1. Ge₁₉Te₇₂S₉ glass: r2SCAN+rVV10 (remark: a learned potential made the glass) harmonic heat capacity (100 K) 0.178 J/(g K), harmonic heat capacity (150 K) 0.201 J/(g K), harmonic heat capacity (200 K) 0.212 J/(g K), harmonic heat capacity (250 K) 0.218 J/(g K), harmonic heat capacity (300 K) 0.221 J/(g K), harmonic heat capacity (400 K) 0.225 J/(g K)
2. manganese hexafluorotitanate (Fm-3m): GW (G0W0 from r2SCAN) calculated band gap 5.09 eV
3. CuGeON (Pmc2₁), at 300 kelvin: r²SCAN frequency below which heat is carried (50%) 68 cm-1, frequency below which heat is carried (90%) 199 cm-1
4. C₂₀H₄₀CuN₆O₈ (P-1): r2SCAN+rVV10 mean Bader charge (N) -1.20 e, mean Bader charge (H) 0.24 e, mean Bader charge (Cu) 1.09 e, mean Bader charge (C) 0.34 e, mean Bader charge (O) -1.28 e